DFT results

Within RPBE, the (101) surface of K2GeSe3 (P-1) (remark: relaxed again to a c axis 8% longer than its try's) is found to have an E_ads(C) from RPBE of 4.46 eV. a BiAu3(NO2)4(NO3)16(100) slab (P-1) was studied in r2SCAN+rVV10, where its surface energy equals 0.30 J/m². LiWO3 (C2/m) was studied in r2SCAN+U, where its principal EFG component Vzz at the Li site equals 0.075 ×10²¹ V/m², its Li-site field-gradient asymmetry parameter equals 0.21, its magnitude of CQ(Li) equals 0.072 MHz, its highest nuclear quadrupole resonance frequency of lithium equals 0.036 MHz, its principal EFG component Vzz at the W site equals -10.1 ×10²¹ V/m² and its W-site field-gradient asymmetry parameter equals 0.07. Within r2SCAN+rVV10, C14H18O10S2 (P-1) is found to have a ∂Eg/∂p of -126 meV/GPa, a calculated hydrostatic deformation potential of the gap (dE_g/dlnV) of 1.50 eV, a calculated aV (lowest direct gap) of 1.44 eV and a bulk modulus (K) of 11.9 GPa. Within r2SCAN+U, MnSnTeO6 (P321) (600 K) is found to have a lattice thermal conductivity of 3.8 W m⁻¹ K⁻¹, a lattice thermal conductivity κ_pure of isotopically pure material of 3.8 W m⁻¹ K⁻¹, a lattice thermal conductivity at a crystallite size of 100 nm of 2.7 W m⁻¹ K⁻¹, a lattice heat diffusivity of 1.2 mm²/s, a CV of 3.16 MJ/(m³ K) and a mode-heat-capacity-weighted average anharmonic linewidth as a percentage of frequency of 2.5. A Mg-for-Al substitution (Mg_{Al}) in YAM (Y4Al2O9) (crystallographic site 4e at (0.09, 0.68, 0.38), synthesis conditions most favoring the defect) was studied in r2SCAN with HSE06 band edges, where its energy of formation for net charge +1 with the electron chemical potential at the VBM equals 1.28 eV, its energy of formation for net charge 0 with the electron chemical potential at the VBM equals 1.85 eV and its energy of formation for net charge -1 with the electron chemical potential at the VBM equals 3.40 eV. Within LDA, Sc4C2SbTe (P-6m2) is found to have a D(E) averaged from about 0.2 eV below to about 0.2 eV above EF of 0.324 states/eV per atom. Within PET-OMat-S (machine-learned potential), LiNi2P2 (I4/mmm) (+4.5% biaxial strain in the (001) plane, other dimensions held) is found to have a lowest ω_opt(Γ) (< 0 if imaginary) of 119.8 cm^-1. Within PBEsol+DMFT, HfFe5 (F-43m) (at 5 GPa) is found to have a long-time d-shell moment in the paramagnet (maximum over sites) of 2.437 μB and a highest instantaneous on-site magnetic moment of the d electrons of 2.715 μB. MnNi3Ge2 (P21/m) was studied in r²SCAN, where its elastic shear modulus equals 38 GPa and its modulus of elasticity equals 104 GPa. the Sn(100)–rhombohedral trifluoride-type AlF3(10−10) interface was studied in r2SCAN+rVV10 with HSE06 band edges, where its n-type Schottky barrier equals 1.85 eV. Within r2SCAN+rVV10, Cs4NaCe3Se8 (R-3m) is found to have an EF-referenced center of mass of the occupied Se 4p partial DOS of -1.89 eV.